First-principles data

| formula | space group | theory | remark | result |
|---|---|---|---|---|
| Y2SeO5 | Aem2, No. 39 | rVV10 | - | volume of the conventional unit cell 942.0 Å³; number of atoms in the cell 64 |
| La5TiIn2N2 | I4/mmm, No. 139 | WC | - | volume of the conventional unit cell (20 atoms) 484.7 Å³ |
| Ti4MnSe8 | F-43m | PET-OMat-S (machine-learned potential) | - | cell volume V (Z = 4) 1187 Å³ |
| ZrAgZn2 | Cmcm, No. 63 | DFT-r2SCAN | - | volume of the unit cell 272.2 Å³; number of formula units Z 4; volume per atom 17.01 Å³ |
| lithium aluminate (LiAlO2) | I41/amd, No. 141 | DFT (LDA) | - | cell volume V 122.9 Å³; number of formula units Z 4 |
| YPd2Si2 | I4/mmm, No. 139 | DFT-PBEsol | - | unit-cell volume 166.3 Å³; number of atoms in the cell 10 |
| NaBaSbS3 | P21/c, No. 14 | DFT-r2SCAN | - | unit cell volume (Z = 4) 662.2 Å³ |
| SiGe2P4 | P21/m | PET-OMat-S (machine-learned potential) | - | conventional cell volume (14 atoms) 326.5 Å³ |
| Ti4CuZn | P4/mmm, No. 123 | DFT-HSE06 | - | volume of the unit cell (6 atoms) 94.35 Å³; volume per atom 15.73 Å³ |
| Na2SiSeO6 | R3, No. 146 | DFT-r2SCAN | - | volume of the conventional unit cell (hexagonal axes, 30 atoms) 315.3 Å³ |
| SrAuN | P4/nmm, No. 129 | SevenNet-0 (machine-learned potential) | - | cell volume V (Z = 2) 116.1 Å³ |
| FeAuGa2 | Pmma | DFT-PBEsol | - | cell volume 116.7 Å³; number of formula units Z 2 |
| Tl5Br4I | C2/m, No. 12 | DFT-PBEsol | - | unit cell volume 720.8 Å³; number of atoms in the cell 20; volume per atom 36.04 Å³ |
| BaMg2Zn | R3m, No. 160 | MACE-MPA-0 (machine-learned potential) | - | cell volume V (hexagonal axes) 377.7 Å³; number of formula units Z 3 |
| Nb2MoWSe8 | Pmm2, No. 25 | BEEF-vdW | - | cell volume (12 atoms) 272.6 Å³; volume per atom 22.71 Å³ |
| AlY2LuO6 | P3m1, No. 156 | MACE-MPA-0 (machine-learned potential) | - | unit cell volume (Z = 1) 124.6 Å³ |
| Hf6CuZn5 | Immm, No. 71 | DFT-r2SCAN | - | unit cell volume (24 atoms) 420.0 Å³ |
| A15 V3Al | - | DFT-PBEsol | - | unit cell volume 107.4 Å³; number of formula units Z 2 |
| LaP5 | P21/m | DFT-PBEsol | doubtful: this method may have relaxed the cell to another structure than the given one | unit cell volume 237.2 Å³; number of formula units Z 2 |
| HfZrMoCu | P4mm, No. 99 | SCAN | - | volume of the conventional unit cell (4 atoms) 69.94 Å³ |
| YNbP2 | R-3m, No. 166 | DFT-PBEsol | - | unit cell volume (hexagonal axes) 220.1 Å³; number of atoms in the cell 12 |
| CdZn4Se3Te2 | Cm, No. 8 | DFT-HSE06 | - | cell volume 529.0 Å³; number of atoms in the cell 20 |
| Ti2VC3 | Immm, No. 71 | DFT-r2SCAN | - | unit-cell volume 116.2 Å³; number of atoms in the cell 12 |
| W2Mo2SSe7 | P3m1, No. 156 | rev-vdW-DF2 | - | unit cell volume 242.4 Å³; number of formula units Z 1 |